Calculated properties

With r2SCAN+U, we obtain for monoclinic bismuth iron molybdate (Bi₃FeMo₂O₁₂) (No. 15) a field gradient Vzz (Fe) of 5.56 ×10²¹ V/m², a field gradient's asymmetry (Fe) of 0.58, a field gradient Vzz (Mo) of 6.21 ×10²¹ V/m², a field gradient's asymmetry (Mo) of 0.28, a quadrupole coupling size (Mo) of 3.30 MHz and a highest NQR line (Mo) of 0.976 MHz.
With r2SCAN+rVV10, we obtain for orthorhombic Cs₂Zn₃S₄ (No. 72) a field gradient Vzz (Cs) of -3.76 ×10²¹ V/m², a field gradient's asymmetry (Cs) of 0.84, a quadrupole coupling size (Cs) of 0.312 MHz, a highest NQR line (Cs) of 0.062 MHz, a field gradient Vzz (S) of 3.83 ×10²¹ V/m² and a field gradient's asymmetry (S) of 0.69.
With r2SCAN+U, we obtain for triclinic Tl₂NiAsF₆ (No. 2) a field gradient Vzz (Tl) of -3.26 ×10²¹ V/m², a field gradient's asymmetry (Tl) of 0.81, a field gradient Vzz (Ni) of -4.97 ×10²¹ V/m², a field gradient's asymmetry (Ni) of 0.11, a quadrupole coupling size (Ni) of 19.5 MHz and a highest NQR line (Ni) of 9.75 MHz.
With r2SCAN, we obtain for monoclinic GaPO₂S₂ (No. 5) a field gradient Vzz (O) of 11.1 ×10²¹ V/m², a field gradient's asymmetry (O) of 0.32, a quadrupole coupling size (O) of 6.85 MHz, a highest NQR line (O) of 2.02 MHz, a field gradient Vzz (S) of -16.6 ×10²¹ V/m² and a field gradient's asymmetry (S) of 0.97.
With r2SCAN, we obtain for Sr2Zn5In (Cmcm) a field gradient Vzz (In) of 8.39 ×10²¹ V/m², a field gradient's asymmetry (In) of 0.25, a quadrupole coupling size (In) of 157 MHz and a highest NQR line (In) of 26.0 MHz.
With r2SCAN, we obtain for monoclinic NaCu(SO₄)₂ (No. 12) a field gradient Vzz (Na) of -0.98 ×10²¹ V/m², a field gradient's asymmetry (Na) of 0.59, a quadrupole coupling size (Na) of 2.46 MHz, a highest NQR line (Na) of 1.30 MHz, a field gradient Vzz (Cu) of -1.27 ×10²¹ V/m² and a field gradient's asymmetry (Cu) of 0.34.
With r2SCAN, we obtain for SrIrP (P213) a field gradient Vzz (Sr) of -2.14 ×10²¹ V/m², a field gradient's asymmetry (Sr) of 0.00, a quadrupole coupling size (Sr) of 15.8 MHz, a highest NQR line (Sr) of 2.63 MHz, a field gradient Vzz (P) of 2.57 ×10²¹ V/m² and a field gradient's asymmetry (P) of 0.00.
With r2SCAN+rVV10, we obtain for C2H3N (P21/c) a field gradient Vzz (N) of -7.52 ×10²¹ V/m², a field gradient's asymmetry (N) of 0.02, a quadrupole coupling size (N) of 3.71 MHz and a highest NQR line (N) of 2.80 MHz.
Calculations on BaSrOTe (Cmcm) with r2SCAN+rVV10 yield a field gradient Vzz (Te) of 6.69 ×10²¹ V/m² and a field gradient's asymmetry (Te) of 0.99.
With r2SCAN, we obtain for monoclinic BaPtP₂ (No. 10) a field gradient Vzz (Ba) of -7.30 ×10²¹ V/m², a field gradient's asymmetry (Ba) of 0.12, a quadrupole coupling size (Ba) of 41.7 MHz, a highest NQR line (Ba) of 20.9 MHz, a field gradient Vzz (P) of 7.34 ×10²¹ V/m² and a field gradient's asymmetry (P) of 0.42.
With r2SCAN, we obtain for orthorhombic BaFe₂Al₃ (No. 63) a field gradient Vzz (Ba) of -15.6 ×10²¹ V/m², a field gradient's asymmetry (Ba) of 0.38, a quadrupole coupling size (Ba) of 89.0 MHz, a highest NQR line (Ba) of 45.6 MHz, a field gradient Vzz (Fe) of -8.66 ×10²¹ V/m² and a field gradient's asymmetry (Fe) of 0.39.
Calculations on hexagonal Y₃Mg₂Pd₃ (No. 193) with r2SCAN yield a field gradient Vzz (Y) of 2.86 ×10²¹ V/m², a field gradient's asymmetry (Y) of 0.78, a field gradient Vzz (Mg) of 0.03 ×10²¹ V/m², a field gradient Vzz (Pd) of 9.46 ×10²¹ V/m², a field gradient's asymmetry (Pd) of 0.28 and a quadrupole coupling size (Pd) of 151 MHz.